Calculated properties

Calculations on orthorhombic silver rhodanide with DFT (r2SCAN) yield a pressure derivative of the band gap of 78.3 meV/GPa, a calculated volume deformation potential of the band gap a_V of -1.35 eV, a calculated direct-gap volume deformation potential a_V of -1.35 eV and a bulk modulus of elasticity of 17.2 GPa.
Calculations on KNaGdNbO5 (No. 129) with DFT (r2SCAN) yield a pressure derivative of the band gap of 3.4 meV/GPa, a calculated volume deformation potential of the band gap a_V of -0.28 eV, a calculated direct-gap volume deformation potential a_V of -0.29 eV, a logarithmic derivative of the magnetic moment with respect to volume of 0.02 and a bulk modulus of elasticity of 84.2 GPa.
With DFT (r2SCAN), we obtain for BaCuZn2F8 (P-1) a pressure derivative of the band gap of -74.2 meV/GPa, a calculated volume deformation potential of the band gap a_V of 2.84 eV, a calculated direct-gap volume deformation potential a_V of 3.01 eV, a logarithmic derivative of the magnetic moment with respect to volume of 0.15 and a bulk modulus of elasticity of 38.3 GPa.
With DFT (r2SCAN), we obtain for Ca2ScRuO6 (No. 14) a pressure derivative of the band gap of -5.1 meV/GPa, a calculated volume deformation potential of the band gap a_V of 0.86 eV, a calculated direct-gap volume deformation potential a_V of 0.70 eV, a logarithmic derivative of the magnetic moment with respect to volume of 0.12 and a bulk modulus of elasticity of 169 GPa.